We ran PET-MAD-S 1.6 (machine-learned potential) on cadmium molybdenum nitride (CdMoN2) in P6_3mc and found that its unit cell volume (Z = 2) is 95.97 Å³. We ran PET-OMAD-S (machine-learned potential) on gallium aluminum arsenide (Ga3AlAs4) in Cm and found that its unit cell volume is 364.4 Å³ and its number of formula units Z is 2. When tetragonal ZrAl3 is calculated with DFT (LDA), the unit cell volume (Z = 4) is 267.0 Å³ and the volume per atom is 16.69 Å³. We ran DFT-r2SCAN on intermetallic Ta2Re4Mo in C2/m and found that its unit cell volume (Z = 2) is 219.7 Å³. When intermetallic LiPd2Cu in Fm-3m is calculated with DFT-PBE, the unit cell volume (Z = 4) is 216.7 Å³ and the volume per atom is 13.54 Å³. When CdPb2SSe2 in Cmc2_1 is calculated with DFT-r2SCAN, the unit cell volume (24 atoms) is 677.4 Å³ and the volume per atom is 28.23 Å³. We ran DFT-r2SCAN on Eu2O2Br in P-3m1 and found that its unit cell volume is 100.9 Å³ and its number of formula units Z is 1. When MoSi2O6 in C2/c is calculated with DFT-r2SCAN, the unit cell volume is 407.4 Å³ and the number of formula units Z is 4. We ran DFT-r2SCAN on Ag5Ni3 in Amm2 and found that its unit cell volume is 236.9 Å³ and its number of formula units Z is 2. We ran DFT-PBE on intermetallic Pt2Ni3 in C2/m and found that its unit cell volume (10 atoms) is 129.9 Å³. When Rb2TaNbS6 in Imm2 is calculated with MACE-MPA-0+D3(BJ) (machine-learned potential) (remark: doubtful: it relaxed to a cell whose proportions differ from the given one's by over 8%), the unit cell volume (20 atoms) is 545.6 Å³ and the volume per atom is 27.28 Å³. When lutetium gallium fluoride (LuGaF6) in Fm-3m is calculated with DFT-r2SCAN, the unit cell volume (32 atoms) is 516.8 Å³ and the volume per atom is 16.15 Å³. We ran r²SCAN+U+rVV10 on thallium copper technetium chloride (TlCu2TcCl8) in P-1 and found that its unit cell volume (12 atoms) is 292.7 Å³. We ran r²SCAN+SOC on Y4PAsBi2 in P2/m and found that its unit cell volume is 218.3 Å³ and its number of formula units Z is 1. When Pr2O2Se in P-3m1 is calculated with SevenNet-l3i5 (machine-learned potential), the unit cell volume (Z = 1) is 101.3 Å³. We ran DFT-r2SCAN on NaPF6 in P6_3/m and found that its unit cell volume (Z = 2) is 201.9 Å³ and its volume per atom is 12.62 Å³. We ran DFT-r2SCAN on orthorhombic CaZrO3 in Pnma and found that its unit cell volume (Z = 4) is 257.8 Å³. When bismuth scandium telluride (BiSc4Te3) in I4/mmm is calculated with r²SCAN+rVV10, the unit cell volume is 408.8 Å³ and the number of formula units Z is 2. When GaAl2BN4 in Aem2 is calculated with DFT-PBE, the unit cell volume is 306.3 Å³ and the number of formula units Z is 4. We ran DFT-r2SCAN on RaAgPoF in P4/nmm and found that its unit cell volume (8 atoms) is 221.3 Å³ and its volume per atom is 27.67 Å³. We ran SevenNet-l3i5+D3(BJ) (machine-learned potential) on ordered AlAs0.75Sb0.25 in P3m1 and found that its unit cell volume (8 atoms) is 194.6 Å³ and its volume per atom is 24.32 Å³. We ran Stillinger-Weber (force field) on Hg5Se2Te3 in R3m and found that its unit cell volume (hexagonal axes) is 941.8 Å³ and its number of atoms in the cell is 30. When GeO2 in P42/nmc is calculated with PBE+D3(BJ), the unit cell volume (6 atoms) is 70.91 Å³. When strontium hexaferrite (SrFe12O19) is calculated with DFT-r2SCAN, the unit cell volume is 682.9 Å³ and the number of formula units Z is 2. When Zn2BeSe2Br2 in P-42_1m is calculated with DFT-HSE06, the unit cell volume (14 atoms) is 459.6 Å³. When Al2Te2BrI in Cm is calculated with rVV10, the unit cell volume is 416.2 Å³ and the number of formula units Z is 2. When intermetallic Ni2TaCo6Al3 in Pmm2 is calculated with DFT-PBEsol, the unit cell volume is 139.0 Å³ and the number of atoms in the cell is 12. We ran DFT-PBEsol on YCu4Al2 in I4/mmm and found that its unit cell volume (14 atoms) is 203.1 Å³. When NaOH in Amm2 is calculated with r²SCAN+rVV10, the unit cell volume (6 atoms) is 56.04 Å³. We ran DFT-r2SCAN on BaNd2CuO5 in P4/mbm and found that its unit cell volume (Z = 2) is 262.8 Å³. We ran DFT-PBEsol on spinel ZnCo2S4 and found that its unit cell volume is 851.7 Å³ and its number of formula units Z is 8. When intermetallic MgMnAu2 in Fm-3m is calculated with DFT-PBEsol, the unit cell volume is 260.9 Å³, the number of formula units Z is 4 and the volume per atom is 16.31 Å³.